According to SevenNet-0+D3(BJ) (machine-learned potential), K2TaNbO6 in Fm-3m has a volume of the conventional unit cell of 520.3 Å³ and a number of formula units Z of 4.
According to GGA-PBE, hcp Hf in P63/mmc has a volume of the unit cell of 45.14 Å³ and a number of atoms in the cell of 2.
At the r2SCAN+rVV10 level, orthorhombic PbYCuS₃ in Pnma shows a unit cell volume of 513.6 Å³ and a number of formula units Z of 4.
At the r²SCAN level, BaRuVO6 in P312 shows a unit cell volume of 129.5 Å³ and a number of atoms in the cell of 9.
At the GGA-PBEsol level, Zr2Rh in I4/mcm shows a conventional cell volume of 230.3 Å³ and a number of formula units Z of 4.
According to r2SCAN+D4, LiBiTe2 in Pmn21 has a unit-cell volume (8 atoms) of 263.5 Å³ and a volume per atom of 32.94 Å³.
According to r²SCAN, rhombohedral CdSe in R3m has a unit cell volume (hexagonal axes) of 694.2 Å³ and a number of atoms in the cell of 24.
According to MACE-MPA-0 (machine-learned potential), tetragonal Ba₃ZrHf₂O₉ in P4/mmm has a unit cell volume of 225.8 Å³ and a number of atoms in the cell of 15.
At the r2SCAN0 level, monoclinic Rb₂CO₃ in P2₁/c shows a unit cell volume of 427.0 Å³ and a number of atoms in the cell of 24.
According to r2SCAN+rVV10, triclinic HgNO₃ in P1̄ has a conventional cell volume (Z = 2) of 152.7 Å³ and a volume per atom of 15.27 Å³.
At the GGA-PBE level, orthorhombic BiAlPAs in Pmm2 shows a cell volume of 112.3 Å³ and a number of atoms in the cell of 4.
According to r²SCAN, LiSm2OsO6 in P21/c has a cell volume of 236.8 Å³, a number of atoms in the cell of 20 and a volume per atom of 11.84 Å³.
At the GGA-PBE level, RuPtS4 in Cmmm shows a volume of the conventional unit cell of 221.9 Å³ and a number of formula units Z of 2.
According to r2SCAN+rVV10, triclinic C₁₁H₁₀N₄O₃S₂ in P1̄ has a volume of the conventional unit cell (Z = 2) of 615.6 Å³ and a volume per atom of 10.26 Å³.
At the GGA-PBEsol level, cubic Y₃AlN₄ in Pm3̄m shows a unit cell volume (Z = 1) of 105.6 Å³ and a volume per atom of 13.20 Å³.
At the r²SCAN level, CdSiAs2 in P-4m2 shows a unit-cell volume of 96.08 Å³, a number of formula units Z of 1 and a volume per atom of 24.02 Å³.
At the r²SCAN level, orthorhombic Cs₇PdP in Cmcm shows a unit cell volume (36 atoms) of 3097 Å³.
According to HSE, orthorhombic Ga₄AlP₂N₂Sb in Imm2 has a volume of the conventional unit cell of 346.6 Å³ and a number of atoms in the cell of 20.
According to optPBE-vdW, trigonal TiSn₃S₃Se₅ in P3m1 has a unit cell volume of 305.3 Å³, a number of formula units Z of 1 and a volume per atom of 25.44 Å³.
According to r2SCAN+rVV10, trigonal FeF₂ in P3̄m1 has a unit cell volume of 35.67 Å³ and a number of atoms in the cell of 3.
According to GGA-PBEsol, Pb2SbVO6 in Pmm2 has a unit cell volume (Z = 1) of 144.2 Å³.
At the r²SCAN level, monoclinic Ru₄Rh₂NiAl₇ in C2/m shows a cell volume V (28 atoms) of 363.9 Å³.
At the r2SCAN+D4 level, tetragonal CdF₂ in P4₂/mnm shows a unit-cell volume of 90.92 Å³ and a number of formula units Z of 2.
According to PET-MAD-S 1.6 (machine-learned potential), Fr3K2AgP2 in R-3m has a cell volume V (hexagonal axes, 24 atoms) of 865.9 Å³.
At the GGA-PBEsol level, orthorhombic Sn₃SSeTe in Imm2 shows a volume of the unit cell (Z = 2) of 324.2 Å³.
At the SOGGA11 level, trigonal Zn₂Pb₂SSe₃ in P3m1 shows a unit cell volume (8 atoms) of 250.4 Å³ and a volume per atom of 31.30 Å³.
According to MACE-MPA-0 (machine-learned potential), tetragonal LaNi₂Si₂ in I4/mmm has a unit cell volume of 165.1 Å³, a number of atoms in the cell of 10 and a volume per atom of 16.51 Å³.
At the r²SCAN level, orthorhombic Nb₃Cu₂AuZn₆ in Cmmm shows a unit-cell volume (Z = 2) of 353.6 Å³ and a volume per atom of 14.73 Å³.
According to r2SCAN+SOC, cubic WTa in Fd3̄m has a conventional cell volume (Z = 8) of 268.2 Å³ and a volume per atom of 16.76 Å³.
At the HSE level, monoclinic MgCu₂SiSTe₃ in Cm shows a volume of the conventional unit cell of 407.1 Å³, a number of atoms in the cell of 16 and a volume per atom of 25.45 Å³.
According to r²SCAN, tetragonal Ca₃Bi₂O₈ in I4₁/a has a cell volume V (104 atoms) of 1497 Å³.
At the r²SCAN level, monoclinic Sr₇Ag₂₄BeF₄₈ in Cm shows a volume of the unit cell of 2674 Å³ and a number of formula units Z of 2.